Computed values

Calculations on TaMnRa2O6 [#139] with r2SCAN+U yield an electron effective mass in the ab plane of 0.34 m₀.
With DFT-r2SCAN, we obtain for Y2CoTi2N5 [C2/m] an atomic volume of 13.6 A^3/atom.
With r2SCAN+U, with independent particles, we obtain for V7IrO16 [#65] (gap: HSE06, wavelength: 365, period: 100, width: 30, height: 250) a n (film, λ = 365 nm) of 3.07 and an extinction coefficient κ of the film at a wavelength of 365 nm of 1.24.
Calculations on MgGeN2 (magnesium germanium nitride) [#122] with r2SCAN shifted to the HSE06 gap yield an ordinary index no at 589 nm (E ⊥ c) of 2.15 and a n (E ∥ c, λ = 589 nm) of 2.20.
Calculations on Al6Pt3La [#11] with DFT-r2SCAN yield a mean La Bader volume of 22.9 Å³, a mean Pt Bader volume of 35.9 Å³ and a mean Al Bader volume of 8.6 Å³.
With DFT-r2SCAN, we obtain for the (10-10) face of VO (vanadium monoxide) [#194] a γ_surf of 1.84 J/m^2.
Calculations on BaAlPbH [P3m1] with r2SCAN shifted to the HSE06 gap+SOC yield an ordinary index no at 589 nm (E ⊥ c) of 4.55 and a n (E ∥ c, λ = 589 nm) of 4.05.
With DFT-r2SCAN, we obtain for K2URuO6 [Fm-3m] a solar absorptance αs (opaque) of 74 %, a visible light transmittance of a 10 nm film of 68 % and an interband ε2 averaged over 800–2500 nm of 2.1.
With DFT-r2SCAN, we obtain for RuRhPd [P4/nmm] a 4d-projected electron count per Ru site in the occupied bands of 7.1, a mean energy of the filled ruthenium 4d states measured from the Fermi level of -3.22 eV, a 4d-projected electron count per Rh site in the occupied bands of 8.2, a mean energy of the filled rhodium 4d states measured from the Fermi level of -2.97 eV, a 4d-projected electron count per Pd site in the occupied bands of 9.2 and a mean energy of the filled palladium 4d states measured from the Fermi level of -2.85 eV.
With MS2, we obtain for FeCaSi2O6 [#15] a spin magnetic moment of Fe of 0.00 μ_B.
With DFT-r2SCAN, we obtain for CrTlP2S7 [#5] an effective mass of holes at 12° to the ab-plane normal of 2.6 m₀, an effective hole mass parallel to b of 4.0 m₀ and an effective mass of holes at 12° to the a-axis of 7.5 m₀.
With DFT-r2SCAN, we obtain for Rb2ZnPd3F12 [C2/m] a mean Rb Bader volume of 30.7 Å³, a mean Zn Bader volume of 8.3 Å³, a mean Pd Bader volume of 13.1 Å³ and a mean F Bader volume of 15.2 Å³.
Calculations on Be2CaRb2Se4 [#12] with DFT-HSE06 yield a calculated smallest valence-to-conduction band separation at the same k-point of 3.37 eV and a calculated band gap including spin-orbit coupling of 3.29 eV.
With HSE06+SOC, we obtain for Si0.75Ge0.25/Si0.375Ge0.625 on Si0.25Ge0.75(001) a conduction band lineup (Si0.375Ge0.625 measured from Si0.75Ge0.25) of 0.361 eV, a valence band lineup (Si0.75Ge0.25 measured from Si0.375Ge0.625) of -0.195 eV, a calculated band gap of Si0.75Ge0.25 of 0.704 eV and a calculated band gap of Si0.375Ge0.625 of 0.869 eV.
With DFT-PBEsol, we obtain for Tl2Na3Br5 [#12] a formation energy of -1.33 eV/atom.
Calculations on Zn3Pt2Pd3 [#71] with DFT-r2SCAN yield a density of electronic states at εF of 0.35 per eV per atom.
With DFT-r2SCAN, we obtain for TiAlSi [Cmcm] a bulk modulus K of 128 GPa.
Calculations on Ga2In2As3Sb [#35] with sX-LDA yield an atomic volume of 26.1 A^3/atom.
Calculations on NbHf2Se3Te3 [#156] with PBEsol+DMFT yield a maximum dynamically screened moment of a d shell in the paramagnetic state of 0.298 μ_B, a maximum instantaneous local moment of a d shell of 1.766 μ_B and an effective mass enhancement of 1.152.
With EV93, we obtain for LuNbO4 (lutetium niobate) [#13] an average electronic part of the relative permittivity of 4.849 and an isotropically averaged refractive index n(λ → ∞) of 2.202.
With DFT-PBEsol, we obtain for Ca4P2ClI [#166] a mh* (harmonic average over directions) of 0.665 m₀, an arithmetic mean of the Voigt and Reuss shear moduli of 23.11 GPa, a Hill-averaged Young's modulus of 57.57 GPa, a second-order elastic constant C11 of 77.93 GPa and a second-order elastic constant C12 of 24.10 GPa.
With r2SCAN+rVV10, we obtain for Sc3CsS5 [#12] a crystallographic density Dx of 3.35 g/cc, an E_hull (compound itself excluded from the hull) of 12 meV per atom and a crystal binding energy relative to isolated atoms of 5.37 eV/atom.
With DFT-r2SCAN, we obtain for the (11-20) surface of Ta3B [R-3c] a γ_surf of 2.59 J/m^2.
With DFT-PBEsol, we obtain for MgPt5As [P4/mmm] a formation energy of -0.47 eV/atom.
Calculations on RuAl(100) on top of BaNiO3(11-20) with r2SCAN+rVV10 with HSE06 band edges (remark: this method failed a lab check: a barrier's change between two metals on one substrate) yield a Schottky barrier Φn of 0.38 eV and a Schottky barrier Φp of 2.82 eV.
Calculations on TiZnK2Se4 [#82] with r2SCAN+rVV10 shifted to the HSE06 gap yield a calculated blueshift of the absorption onset from the bandgap of 0.21 eV, a direct absorption onset at α = 10 μm⁻¹ of 2.78 eV, an α_dir(589 nm) of 0.00 per μm and an ideal solar cell efficiency for a 0.5 μm thick absorber with direct absorption only of 11.3 %.
Calculations on GaMn6C [#148] with DFT-r2SCAN yield a largest magnetic moment from the spin density integrated over an atomic sphere of 3.00 μ_B.
With DFT-PBEsol, we obtain for CuLaCaS3 [#63] a calculated minimum direct energy gap of 1.448 eV.
With DFT-r2SCAN, we obtain for Rb3Cm(PO4)2 [#164] a conduction-band density-of-states effective mass of 23 m₀, an effective DOS Nc (T = 300 K) of 2.7e+21 cm^-3, an energy of the next same-spin conduction band above the lowest conduction band of 0.21 eV, a mh* of 9.9 m₀, a valence band DOS mass of 6.9 m₀ and an effective density of states at the valence band edge at 300 K of 4.5e+20 cm^-3.
With DFT-PBEsol, we obtain for ZrFeBC [P4/nmm] (remark: not the ground state) a crystallographic density Dx of 6.695 g/cc, an average nearest-neighbor distance ⟨dNN⟩ of 1.848 Å, a length of lattice vector a of 3.322 Å, a unit-cell edge length c of 7.636 Å and an avg. NN distance at the Zr site (5 neighbors) of 2.329 Å.
With r2SCAN+rVV10, we obtain for C15H12N4OS [#2] a mean C Bader volume of 9.4 Å³, a mean H Bader volume of 5.7 Å³, a mean O Bader volume of 14.8 Å³, a mean N Bader volume of 14.2 Å³ and a mean S Bader volume of 26.2 Å³.
Calculations on MoWTe4 [#187] with r2SCAN+SOC yield a conduction-electron spin splitting of 69 meV.